Calculated properties

In experiments on ThN (Fm-3m), the bulk modulus is 175 GPa (NaCl-type, synchrotron XRD). Within r2SCAN meta-GGA, NaCl-type thorium mononitride is found to have a bulk modulus K of 187 GPa.

Within HSE06 hybrid DFT, CaLa2SiN (space group P4/mmm) is found to have a N(E) within ~0.2 eV of EF of 0.329 states/eV per atom, a shear modulus (VRH average) of 50.74 GPa, an isotropic Young's modulus in the Voigt–Reuss–Hill (VRH) scheme of 124.3 GPa, an elastic tensor component C11 of 164.0 GPa, an elastic tensor component C12 of 37.40 GPa and an elastic tensor component C13 of 35.60 GPa.